| Formula | Space group | Case | Method | Result |
|---|---|---|---|---|
| Cs₃LiMg₂Br₈ | P-3m1 | - | r²SCAN+rVV10 | energy above hull 51 meV/atom; cohesive energy 3.24 eV/atom; density 3.69 g/cm³ |
| SrMn₃(BO₃)₄ | C2 | - | r²SCAN+U shifted to the HSE06 gap | refractive index at 589 nm (at 44° from c) 0.88; refractive index at 589 nm (along b) 1.70; refractive index at 589 nm (at 22° from a) 2.13 |
| Ta5Pt | C2/m | - | DFT (r2SCAN) | bulk modulus 226 GPa |
| Bi₂(SO₄)₃ (bismuth sulphate) | C2/c | neutral oxygen monovacancy (V_O), Wyckoff position 8f (0.15, 0.25, 0.58), in the O-rich limit | DFT (r2SCAN) | formation energy 2.55 eV |
| Ba₃CoRu₂O₉ | Cmcm | - | r²SCAN+U | mean electron effective mass 26.00 m_e |
| Li₄Ni₅O₁₀ | P-1 | - | r²SCAN+U | electrons per atom (filled shells, Ni 3d) 8.0; band centre from the valence band top (filled shells, Ni 3d) -3.62 eV; electrons per atom (filled shells, O 2p) 5.0; band centre from the valence band top (filled shells, O 2p) -3.39 eV |
| Cu2CdSiSeS3 | Cm | at 300 K | DFT (r2SCAN) | lattice thermal conductivity (a) 4.4 W/(m K); lattice thermal conductivity (b) 4.3 W/(m K); lattice thermal conductivity (c) 3.6 W/(m K) |
| Fm-3m ScAs(100) on Fd-3m ZrW2(100) | - | - | r²SCAN+rVV10 | work of separation 3.11 J/m²; shortest distance across 2.65 Å; contact potential 0.18 eV |